Simulation summary

Dy2Zr2O7/1L MoS2 insulator-semiconductor interface by DFT-r2SCAN (remark: a learned potential made the glass; this method failed its lab check) => insulator density 6.691 g/cm^3, insulator's high-frequency relative permittivity ε_∞ 4.094
barium calcium cobalt nitride BaCa4Co2N4 in P4/ncc, no. 130 by r2SCAN shifted to the HSE06 gap => ordinary-ray index of refraction at a wavelength of 589 nm 2.91, refractive index n_c at 589 nm 2.95
GdC2 in I4/mmm by DFT-r2SCAN => CIELAB lightness L* 83, colour parameter a* -5, b* coordinate in CIELAB colour space 8, C* value in CIELAB color space 10
Eu2BN2I in P21/m by DFT-r2SCAN => depth of the other spin channel's band edge below the valence band maximum 2.94 eV, energy separation between the spin-up and spin-down conduction band minima 0.18 eV
V12CrGa3 in Pmmm by DFT-r2SCAN => partial DOS of V 3d states at E_F per eV and V atom 0.92, partial DOS of Cr 3d states at E_F per eV and Cr atom 0.27, partial DOS of Ga 4s states at E_F per eV and Ga atom 0.017, partial DOS of Ga 4p states at E_F per eV and Ga atom 0.16
orthorhombic ZnGeN2 in Pna21, N on Ge's site by r2SCAN with HSE06 band edges => emission linewidth at room temperature for hole capture by the 0 charge state 0.41 eV
Ga15RhON15 in Cm, no. 8 by DFT-r2SCAN => bulk modulus K 190 GPa
calcium protactinium nitride Ca2PaN3 in C2/c, no. 15 by DFT-r2SCAN => total magnetic moment per atom 0.0 μB/atom
rubidium phosphide Rb2P3 in Fmmm, no. 69 by r2SCAN+rVV10 and r2SCAN => average LO phonon energy 18 meV
vanadium fluoride VF4 in P21/c, no. 14, V 2p3/2 XPS peak by r2SCAN+U => E_B measured from E_VBM 517.04 eV
Ag2HgGeTe2S2 in C2, no. 5 by PBEsol+D3(BJ) (remark: doubtful: it includes the strain energy of another functional's geometry) => E_f -0.1 eV/atom
F-43m ZnSe(110) on I-42d ZnSnAs2(110) by r2SCAN+rVV10 => W_sep 1.25 J m-2, shortest interatomic distance across the interface 2.41 Å, dipole-induced energy shift at the interface 0.08 eV
CrB-type CaSi in Cmcm by DFT-r2SCAN => per-atom electron population of the occupied Si(3p) states 3.6, occupied Si 3p band center relative to the Fermi level -2.85 eV
Cu4OF6 in P1, no. 1 by DFT-r2SCAN => μ_0M_s 0.094 T
HfSiO4 with an Ir3Ru overlayer by DFT-r2SCAN (remark: a learned potential made the glass; this method failed a lab check: effective work function on HfO₂) => effective work function (EWF) 4.89 eV
palladium telluride Pd2Te3 in P-3m1, no. 164 by DFT-PBEsol => near-Fermi-level density of states (DOS, window half-width ≈ 0.4 eV) 0.503 states/eV per atom